Crystal	Space group	Case	Method	Remark	Result
Ti$_{5}$Si$_{3}$(0001)//Si$_{0.5}$Ge$_{0.5}$(111) interface, Se on Ge/Si site	-	2D concentration of 1.88×10¹⁴ atoms per cm²	HSE06 hybrid DFT	another sort of site lies lower; a lone dopant may differ; an idealized interface; the same calculation in r2SCAN failed its lab check	Schottky barrier height for electrons, φ$_{Bn}$ 0.58 eV; p-type Schottky barrier height 0.34 eV
Be$_{2}$K$_{2}$Na$_{4}$O$_{5}$	P4$_{2}$/mnm	Mg$_{\mathrm{Na}}$ center, Wyckoff 4e, fractional coordinates (0, 0, 0.23), defect formation energy minimized over allowed chemical potentials	r2SCAN with HSE06 band edges	further charges may be stable	energy of defect formation with the Fermi level at the gap centre -0.08 eV
ZrHfCu	I4mm	-	PET-OMat-S (machine-learned potential)	-	G$_{Hill}$ 47.15 GPa; modulus of elasticity (Hill average) 123.3 GPa; energy difference ΔE with respect to the P4/nmm phase -2.30 meV/atom; Poisson's ratio (Voigt–Reuss–Hill average) 0.307; longitudinal sound velocity v$_{l}$ (polycrystalline) 4.184 km/s; aggregate shear-wave velocity V$_{S}$ 2.208 km/s
TiZr3Pd2	P4mm	-	r2SCAN meta-GGA	-	bulk elastic modulus 134 GPa